First-principles data

- Sr7Y6SF30 (space group R-3): r²SCAN highest phonon frequency 475 cm-1, highest longitudinal phonon frequency at gamma 475 cm-1, mean phonon frequency 242 cm-1, Debye temperature of the mean phonon frequency 465 K, widest phonon gap 29 cm-1, zero point energy 45.1 meV/atom
- orthorhombic LiGaCl3 (lithium gallium chloride) (space group Pnma, no. 62): r²SCAN highest phonon frequency 372 cm-1, mean phonon frequency 172 cm-1, Debye temperature of the mean phonon frequency 330 K, widest phonon gap 9 cm-1, zero point energy 32.0 meV/atom, isochoric specific heat at 298 K 0.635 J/(g K)
- monoclinic Pr3Si2S8I (space group C2/c, no. 15): r²SCAN highest phonon frequency 578 cm-1, highest longitudinal phonon frequency at gamma 578 cm-1, mean phonon frequency 226 cm-1, Debye temperature of the mean phonon frequency 434 K, widest phonon gap 103 cm-1, zero point energy 42.1 meV/atom
- SrCa2As2 (space group P-3m1): r2SCAN+rVV10 highest phonon frequency 255 cm-1, highest longitudinal phonon frequency at gamma 255 cm-1, mean phonon frequency 144 cm-1, Debye temperature of the mean phonon frequency 277 K, widest phonon gap 0 cm-1, zero point energy 26.8 meV/atom